DFT results

- NaMnHO (Cc): r²SCAN total spin moment 0.00 μB per formula unit
- Fe₉Co₄Si₃ (P4̄3m): r²SCAN magnetic moment 25.46 μB/formula unit
- TiVTaS₆ (P3m1): HSE06+D3(BJ) (remark: another spin order may be lower) total magnetic moment 1.03 μB/formula unit
- Mn₃Ge (Pm3̄m): GGA-PBEsol (remark: other calculations of this phase find no net moment) total spin moment 5.05 μB/formula unit
- Sm₂MnRhO₆ (P1̄): HSE (remark: 4f moments left out) total magnetic moment 0.00 μB/formula unit
- KAg₂AmTe₄ (I4mm): r²SCAN+rVV10 magnetic moment 6.74 μB/formula unit
- KAgCl₂ (I4₁/amd): r²SCAN+rVV10 magnetic moment 0.00 μB/formula unit
- MnCr₆Ga₆ (Immm): r²SCAN (remark: doubtful; another spin order may be lower) net moment per formula unit 4.80 μB
- Rb₂MgTiO₄ (Cc): r²SCAN+rVV10 net moment m per formula unit 0.00 μ_B
- Bi₈TiF₆ (P1): r²SCAN magnetic moment 0.00 μB per formula unit
- TiIrGe (Ima2): GGA-PBEsol total magnetic moment 0.00 μB/formula unit
- Li₅Ni₂CuN₃ (Amm2): r²SCAN magnetic moment 0.16 μB per formula unit